According to r2SCAN, a (11-20) film of BaPdAgZn (about 9 Å thick) has a work function of 3.08 eV.

According to r2SCAN, Mn₄Co₅Ga(102) surface [P4/mmm] has a work function of 4.10 eV.

At the r2SCAN level, filled skutterudite LaFe₄P₁₂(211) surface (terminated by P over FeP₂ (out of Fe₂P₂) and P) shows a work function of 4.70 eV.

At the PBEsol level, a (110) slab of Nb₄VC₅ (~9 Å slab cut parallel to {321} of the cubic parent structure, with Mo occupying the outermost Nb sites) shows a work function of 4.04 eV.

According to PBEsol, IrCoNi₂Al₄(100) surface [I4mm] (8.0 Å slab) has a work function of 4.96 eV.

At the r2SCAN+rVV10 level, NbSe₃(10-1) surface [P2₁/m] (terminated by Se over 2 Se) shows a work function of 4.75 eV.

According to PBEsol, the (010) surface of Sr2Pd2Zn3 [C2/m] (10.3 Å film) has a work function of 3.20 eV.

According to r2SCAN, the (20-1) surface of La4Mg7Ge6 [C2/m] has a work function of 2.93 eV.

According to HSEsol, Ti₂MoCu(110) surface [Fm-3m] (6.5 Å slab) has a work function of 4.44 eV.

According to r2SCAN, the (11-20) surface of La5Ru19P12 [P-62m] (ending in La over 2 Ru and 2 P) has a work function of 3.21 eV.

At the r2SCAN level, SrZnSn₂(111) surface [Cmcm] shows a work function of 3.64 eV.

According to r2SCAN, LiMg₈Au₆(11-23) surface [R-3] has a work function of 3.61 eV.

At the HSE06 level, the (11-20) surface of V2AlN [P63/mmc] (7.1 Å film) shows a work function of 3.74 eV.

According to r2SCAN, C15 HfFe₂(110) surface (terminated by HfFe over Fe) has a work function of 3.85 eV.

At the r2SCAN level, fluorite-type NiSi₂(311) surface (spin-unpolarized) shows a work function of 4.98 eV. In the lab, NiSi2 (Fm-3m) shows a work function of 5.03 eV.

According to r2SCAN, the (210) surface of Pd2Al [Pnma] (ending in PdAl over Pd) has a work function of 4.71 eV.

At the r2SCAN level, the (0001) surface of WRu7 [P-6m2] (ending in WRu3 over 4 Ru) shows a work function of 4.92 eV.

According to r2SCAN, the (100) surface of Zr2V2C3 [C2/m] (ending in Zr over V) has a work function of 4.35 eV.

According to BEEF-vdW, RhSn₂(101) surface [I4/mcm] (4.2 Å slab) has a work function of 4.69 eV.

At the HSEsol level, CaY₃Bi₄(010) surface [P2/c] (8.8 Å slab) shows a work function of 4.39 eV.

At the r2SCAN level, the (100) surface of Sr4Ti4O11 [Amm2] (ending in O over Ti2O3) shows a work function of 3.50 eV.

According to r2SCAN, TcAl₆(001) surface [Cmcm] (terminated by 2 Al over Al) has a work function of 4.53 eV.

According to r2SCAN, MgAg₂In(100) surface [Fm-3m] (terminated by MgIn over 2 Ag) has a work function of 3.86 eV.

At the PBEsol level, the (11-20) surface of Ti4SbN2S [P-6m2] (6.4 Å film) shows a work function of 3.81 eV.